Computed values

Crystal; Symmetry; Method; Volume of the unit cell (Z = 2) [Å³]; Volume per atom [Å³]
Tl2SeI4; #139; HSE06; 610.8; 43.63